We ran DFT-PBEsol on NaHP2O6 (R32) and found that its volume of the conventional unit cell (hexagonal axes) is 220.1 Å³ and its number of formula units Z is 3.
When SnSiO4 (C2) is calculated with PBEsol+D3, the cell volume V is 383.8 Å³, the number of atoms in the cell is 24 and the volume per atom is 15.99 Å³.